When a neutral Sm vacancy in SmCoSi3 (space group Fmm2) (30-atom cell) is calculated with DFT-PBEsol, the D(E) averaged from about 0.4 eV below to about 0.4 eV above E_F is 1.435 states/eV per atom, the spin polarization ratio near the Fermi energy is 13.83 %, the net spin magnetisation per cell is 5.391 Bohr magnetons and the maximum site-projected spin moment is 5.421 Bohr magnetons. When Rh vacancy in Ti2RhIrAs2 (space group Pm) (site 1a at 0.19 0 0.56, in the growth that favours it most) is calculated with r2SCAN with HSE06 band edges, the ΔH_f (E_F = E_VBM + E_g/2) is 1.58 eV. When Pb4SBr6 (space group Cm) is calculated with r2SCAN shifted to the HSE06 gap with spin–orbit coupling, the calculated onset–gap separation (E_onset − E_gap) is 0.13 eV, the direct absorption edge (α = 10 μm⁻¹) is 3.10 eV, the direct contribution to the absorption coefficient at 589 nm is 0.00 per μm and the theoretical maximum power conversion efficiency of a 0.5 μm thick solar cell from direct absorption is 9.5 %. We ran DFT-r2SCAN on FeB2 (space group Pnma) (at 10 GPa) and found that its distance from boron to the furthest atom in its first coordination sphere is 2.189 Å and its relative change in volume ΔV/V_0 is -2.846 %. When the (100) HgMnRb2Cl6 surface (space group Fm-3m) (film 7.2 angstroms in thickness) is calculated with DFT-PBEsol (remark: not the ground state), the surface electron affinity (EA) is 5.06 eV. We ran MVS on HgAu2Cl2Br2 (space group C2) and found that its electron band mass is 0.44 m₀. We ran r2SCAN+rVV10 on Sr4OI6 (space group P6_3mc) (T/K = 300) and found that its 100 × F_cubic/F_harmonic at classical thermal displacements is 20, its % of heat-carrying phonon scattering from 4ph processes is 11 and its Wigner coherence term as a percentage of total κ_L is 24. We ran r2SCAN+rVV10 with HSE06 band edges on P6/mmm YSi2(10-10) on F-43m TiCoSb(110) (remark: this method failed a lab check: a barrier's change between two metals on one substrate) and found that its barrier height Φ_Bn is 0.68 eV and its barrier height Φ_Bp is 0.72 eV. We ran r2SCAN+U on Ni2ZnCdF8 (space group Cmmm) and found that its electron effective mass along c is 0.47 m₀, its electron effective mass along b is 0.50 m₀ and its conduction-band effective mass along a is 0.50 m₀. When GaV3C (space group Cmcm) is calculated with DFT-r2SCAN (remark: metallic, and in good metals electrons carry most of the heat), the electronic thermal conductivity from the Wiedemann–Franz law at 300 K is 10 W/(m K), the B/G ratio is 2.10, the v_l is 7.01 km/s, the speed of sound (transverse waves) is 3.78 km/s, the Debye sound velocity v_D is 4.22 km/s, the Debye temp. is 549 K and the theoretical minimum κ_L is 1.5 W/(m K). We ran DFT-r2SCAN on PdPtAuBi (space group F-43m) and found that its mean atoms-in-molecules (AIM) charge on Pd is -0.12 e, its mean atoms-in-molecules (AIM) charge on Pt is -0.49 e, its mean atoms-in-molecules (AIM) charge on Au is -0.20 e and its mean atoms-in-molecules (AIM) charge on Bi is 0.80 e. We ran DFT-HSE06 on a-Si0.61Mg0.29Ti0.1O1.022N0.459 (remark: a learned potential made the glass) and found that its calculated band gap E_g including band-tail states is 3.456 eV. We ran PET-OMat-S (machine-learned potential) on Mo5Hf (space group P4/mmm) and found that its lowest ω_opt(Γ) (< 0 if imaginary) is 82.22 cm⁻¹. We ran r2SCAN+rVV10 on PbNa4Ge2Te6 (space group C2) and found that its energy above the convex hull is 0.0 meV atom⁻¹, its cohesive energy (E_coh) is 3.05 eV per atom, its theoretical density is 4.97 g cm⁻³ and its formation energy with SOC is -0.660 eV per atom. When EuOH (space group R-3m) (-3% (0001) biaxial strain) is calculated with r2SCANh, the maximum site-projected spin moment is 6.007 Bohr magnetons, the strain energy E_s is 20.21 meV atom⁻¹ and the mean biaxial stress (tension positive) is -8.383 GPa. We ran DFT-HSE06 on Li on In's site in LiInMo3O8 (space group P3m1) (remark: further charges may be stable) and found that its transition level ε(-1/-2) measured from the VBM is 0.96 eV and its transition level ε(-1/-2) measured down from the CBM is 1.72 eV.